DFT results

Task: estimate the r2SCAN result for monoclinic SnSi₃O₈ (#10).
Answer: volume of the conventional unit cell 105.5 Å³, number of atoms in the cell 12 and volume per atom 8.788 Å³

Q: What does MACE-MPA-0 (machine-learned potential) give for BaFeRhP2 (I-4m2)?
A: The unit cell volume (Z = 2) is 192.9 Å³.

Task: estimate the r²SCAN+rVV10 result for tetragonal LiGdCl₄ (#88).
Answer: cell volume (Z = 4) 541.9 Å³

Q: What does MS1 give for trigonal In₃NSb₂ (#156)?
A: The unit cell volume is 336.0 Å³ and the number of atoms in the cell is 12.

Q: What does r2SCAN give for triclinic HfWO₄ (#2)?
A: The unit cell volume (12 atoms) is 138.8 Å³.

Task: estimate the r2SCAN result for cubic Hf₄N (#221).
Answer: volume of the unit cell 91.03 Å³ and number of atoms in the cell 5

Q: What does rVV10 give for rhombohedral CdPb₂Br₆ (#166)?
A: The volume of the conventional unit cell (hexagonal axes) is 899.1 Å³, the number of formula units Z is 3 and the volume per atom is 33.30 Å³.

Task: estimate the PBE result for tetragonal V₃Ni₅C₂ (#127).
Answer: conventional cell volume (Z = 2) 205.4 Å³ and volume per atom 10.27 Å³

Q: What does rev-vdW-DF2 give for monoclinic CaInSbTe₃ (#12)?
A: The unit cell volume is 776.9 Å³ and the number of formula units Z is 4.

Task: estimate the LDA result for Sb3N5 (Imm2) (remark: doubtful: it relaxed to a cell whose proportions differ from the given one's by over 8%).
Answer: unit-cell volume 205.0 Å³, number of formula units Z 2 and volume per atom 12.81 Å³

Q: What does r2SCAN give for tetragonal LaRhPdBiAs (#129)?
A: The volume of the conventional unit cell is 216.3 Å³ and the number of formula units Z is 2.

Task: estimate the r²SCAN+SOC result for orthorhombic Ti₅Si (#65).
Answer: unit cell volume 193.4 Å³, number of atoms in the cell 12 and volume per atom 16.12 Å³